AuLiSrGeS2Se2 (P1, #1); DFT-PBEsol; formation energy -0.91 eV atom⁻¹
Mg2Pt3O8 (P4332); DFT-r2SCAN; rigidity modulus 41 GPa; E 111 GPa
In2Cu2Ni2ZrHf (P-4m2, #115); DFT-r2SCAN; Re(ε) at 633 nm 1.0; Im(ε) at 633 nm 13
Na3SbO3 (I-43m, #217), Te atom occupying a Sb lattice site; r2SCAN with HSE06 band edges; number of unpaired spins in charge state +1 0.00; number of unpaired spins in charge state 0 1; number of unpaired spins in charge state -1 0.00
Ni2AgK3Cl9 (P-3m1, #164); r2SCAN+U; formation energy -1.39 eV atom⁻¹
RaMgC2O6 (R-3m, #166); DFT-r2SCAN; energy spacing of the two uppermost valence bands 0.14 eV
InHCl4 (C2/c); DFT-HSE06; calculated electronic band gap 5.12 eV
NpMgLi2Se4 (P2/m, #10); DFT-r2SCAN; mean atomic volume 22.2 Å³/atom